Computed values

According to DFT-r2SCAN, the PtSb/Si(110) metal-semiconductor junction has an interface energy of 0.09 J/m².
At the DFT-r2SCAN level, the Nb₃Ga/β-Ga₂O₃(001) metal-semiconductor junction shows an interface energy of 0.45 J/m².
According to DFT-r2SCAN, the YCu₂/ZnO(0001) metal-semiconductor junction has an interface energy of -4.29 J/m².
According to DFT-r2SCAN, YAu on β-Ga2O3(001) has an interface energy of -4.44 J/m².
At the DFT-r2SCAN level, the Zr/SiGe(110) metal-semiconductor junction shows an interface energy of -1.84 J/m².
According to DFT-r2SCAN, the MgRh/β-Ga₂O₃(2̄01) metal-semiconductor junction has an interface energy of -0.23 J/m².
At the DFT-r2SCAN level, the CuAl/diamond(111) metal-semiconductor junction shows an interface energy of 3.50 J/m².
At the DFT-r2SCAN level, the La₂Ni₃/Ge(001) metal-semiconductor junction shows an interface energy of -1.22 J/m².
According to DFT-r2SCAN, the Sn/CdSe(0001̄) metal-semiconductor junction has an interface energy of 0.279 J/m².
According to DFT-r2SCAN, the Ti₃Cu₄/CdS(101̄0) metal-semiconductor junction has an interface energy of -0.82 J/m².
According to DFT-r2SCAN, the Ti₅Si₃/GaSb(001) metal-semiconductor junction has an interface energy of 1.02 J/m².
At the DFT-r2SCAN level, the ErSi/diamond(111) metal-semiconductor junction shows an interface energy of 2.95 J/m².
According to DFT-r2SCAN, Ti5Si3 on BeTe(001) has an interface energy of 1.01 J/m².
At the DFT-r2SCAN level, the ScIn₃/Ge(111) metal-semiconductor junction shows an interface energy of 0.44 J/m².
According to DFT-r2SCAN, the Ga/F-terminated diamond(111) metal-semiconductor junction has an interface energy of -5.02 J/m².
At the DFT-r2SCAN level, ZrSi on Si(001), with segregated C shows an interface energy of 1.60 J/m².